orthorhombic Cr5Rh6As in Immm, #71 / r²SCAN / formation energy relative to the convex hull 0.0 meV per atom / cohesive energy 4.66 eV per atom / D(EF) 0.61 per eV per atom / γ_bare 17.2 mJ/(mol K²) / mass density 9.64 g/cm³
Ge10Sb25Te10Se55 glass (at.%) / r2SCAN+rVV10 (remark: a learned potential made the glass) / lattice vibrational entropy at 300 K 5.32 k_B per atom / zero-point energy 23.3 meV per atom
sillimanite-type lithium zinc fluorosulphate (LiZn(SO4)F) / r²SCAN / isochoric molar heat capacity at 50 K 24.0 J/(mol K) / isochoric molar heat capacity at 100 K 62.4 J/(mol K) / isochoric molar heat capacity at 200 K 112.0 J/(mol K) / isochoric molar heat capacity at 298 K 139.2 J/(mol K) / isochoric molar heat capacity at 600 K 176.0 J/(mol K) / isochoric molar heat capacity at 1000 K 189.6 J/(mol K)
tetragonal MoPd2Au in P4/mmm, #123 / r²SCAN / formation energy relative to the convex hull 0.0 meV per atom / cohesive energy 4.40 eV per atom / D(EF) 0.55 per eV per atom / γ_bare 5.24 mJ/(mol K²) / mass density 13.48 g/cm³ / SOC-corrected formation energy -0.093 eV per atom
amorphous Zr71Au19Cu10 / r²SCAN (remark: a learned potential made the glass) / total DOS at the Fermi level 0.96 per eV per atom / Sommerfeld constant from the bare density of states 2.8 ×10⁻⁴ k_B/K per atom
tetragonal SrAuSi3 in I4mm, #107 / r²SCAN / isochoric molar heat capacity at 50 K 34.0 J/(mol K) / isochoric molar heat capacity at 100 K 71.0 J/(mol K) / isochoric molar heat capacity at 200 K 104.5 J/(mol K) / isochoric molar heat capacity at 298 K 114.5 J/(mol K) / isochoric molar heat capacity at 600 K 122.0 J/(mol K) / isochoric molar heat capacity at 1000 K 123.5 J/(mol K)
rhombohedral LaMgPd4In2 in R-3m, #166 / r²SCAN / formation energy relative to the convex hull 44 meV per atom / cohesive energy 4.09 eV per atom / D(EF) 0.45 per eV per atom / γ_bare 8.48 mJ/(mol K²) / mass density 8.69 g/cm³
tetragonal NbAg4 in I4/m, #87 / PBEsol+DMFT / Sommerfeld coefficient γ 20.250 mJ/(mol K²)